Calculated properties

Y2Pt2Zn15 in R-3m / r2SCAN / DOS at the Fermi level (SOC included): 0.37 per eV per atom / spin-orbit-corrected cohesive energy E_coh: 2.52 eV/atom
Y4Pt3Ag in R-3m / r2SCAN / DOS at the Fermi level (SOC included): 0.58 per eV per atom
PtAlTe4 in C2/m / r2SCAN+rVV10 / DOS at the Fermi level (SOC included): 0.35 per eV per atom
Ta2PdTe7 in C2/m / r2SCAN+rVV10 / DOS at the Fermi level (SOC included): 0.15 per eV per atom
PdAuZn2 in P4/mmm / r2SCAN / DOS at the Fermi level (SOC included): 0.29 per eV per atom
Pd13Pt3 in Amm2 / r2SCAN / DOS at the Fermi level (SOC included): 1.60 per eV per atom
Yb3AuIn3Ge2 in P-62m / r2SCAN / DOS at the Fermi level (SOC included): 0.94 per eV per atom
TaPdTe5 in Cmcm / r2SCAN+rVV10 / DOS at the Fermi level (SOC included): 0.26 per eV per atom
Ba2ScPd4Sn3 in P-4m2 / r2SCAN / DOS at the Fermi level (SOC included): 0.53 per eV per atom
Sc8Si3Te4S in R-3m / r2SCAN / DOS at the Fermi level (SOC included): 0.33 per eV per atom
ordered RuTe0.5Se1.5 in Pm / r2SCAN+rVV10 / DOS at the Fermi level (SOC included): 0.11 per eV per atom
Mg2RhPt9 in P4/mmm / r2SCAN / DOS at the Fermi level (SOC included): 0.89 per eV per atom / spin-orbit-corrected cohesive energy E_coh: 4.99 eV/atom
Ag2AuSiTe4 in I-42m / r2SCAN+rVV10 / DOS at the Fermi level (SOC included): 0.58 per eV per atom
Hf2NiSi in P2_1/m / r2SCAN / DOS at the Fermi level (SOC included): 0.63 per eV per atom / spin-orbit-corrected cohesive energy E_coh: 6.03 eV/atom
CaY4Sb5 in Immm / r2SCAN+rVV10 / DOS at the Fermi level (SOC included): 0.26 per eV per atom
Ba4NiAu in C2/c / r2SCAN / DOS at the Fermi level (SOC included): 0.85 per eV per atom